Calculated properties

| crystal | space group | theory | result |
|---|---|---|---|
| Ba3Nb2O2(PO4)4 | P-1 | DFT (r2SCAN) | C44 21.2 GPa; C55 25.4 GPa; C66 35.6 GPa; C14 -7.0 GPa; C15 9.9 GPa; C16 -15.2 GPa |
| MgGaAlTe3Se | P1 | r2SCAN+rVV10 | C11 49.8 GPa; C12 22.0 GPa; C13 29.0 GPa; C22 49.3 GPa; C23 28.7 GPa; C33 47.5 GPa |
| Ti3Ga2Sn | Cmmm | DFT (r2SCAN) | C11 159 GPa; C12 91.2 GPa; C13 75.8 GPa; C22 170 GPa; C23 75.5 GPa; C33 189 GPa |
| AgCuO2 | Pmmm | DFT (r2SCAN) | C11 261 GPa; C12 74.9 GPa; C13 119 GPa; C22 118 GPa; C23 98.7 GPa; C33 189 GPa |
| Ba2Pd5In4 | Fmmm | DFT (r2SCAN) | C44 19.9 GPa; C55 40.7 GPa; C66 19.3 GPa |
| Pd5GeP | P4/mmm | DFT (r2SCAN) | C11 232 GPa; C12 175 GPa; C13 137 GPa; C33 229 GPa; C44 45.6 GPa; C66 72.1 GPa |
| BaNi2Si2 | Cmcm | DFT (r2SCAN) | C11 185 GPa; C12 60.1 GPa; C13 16.1 GPa; C22 135 GPa; C23 44.3 GPa; C33 95.0 GPa |
| CaV4O6 | P21/m | r2SCAN+U | C44 85.0 GPa; C55 113 GPa; C66 77.3 GPa; C15 -1.7 GPa; C25 0.2 GPa; C35 -10.9 GPa |
| Pd5SnAs | P4/mmm | DFT (r2SCAN) | C11 205 GPa; C12 141 GPa; C13 136 GPa; C33 206 GPa; C44 50.3 GPa; C66 36.2 GPa |
| C16H20MnN8O6 | P-1 | r2SCAN+rVV10 | C24 2.5 GPa; C25 0.3 GPa; C26 3.1 GPa; C34 -13.3 GPa; C35 -31.1 GPa; C36 9.4 GPa |
| Sc4SiSe2 | Cmcm | DFT (r2SCAN) | C44 28.7 GPa; C55 43.7 GPa; C66 64.7 GPa |
| ZrCu8In3 | R3m | DFT (r2SCAN) | C11 204 GPa; C12 97.7 GPa; C13 85.4 GPa; C33 217 GPa; C44 50.4 GPa; C14 -9.8 GPa |
| Sc3Co2Sn4 | C2/m | DFT (r2SCAN) | C46 4.9 GPa |
| CaPd | Pnma | DFT (r2SCAN) | C11 64.3 GPa; C12 45.9 GPa; C13 33.3 GPa; C22 79.9 GPa; C23 50.6 GPa; C33 84.5 GPa |
| MgAuZn4 | F-43m | DFT (r2SCAN) | C11 115 GPa; C12 89.6 GPa; C44 42.8 GPa |
| La8O8Te3Se | P4/mmm | DFT (r2SCAN) | C11 158 GPa; C12 38.2 GPa; C13 39.8 GPa; C33 109 GPa; C44 8.1 GPa; C66 51.8 GPa |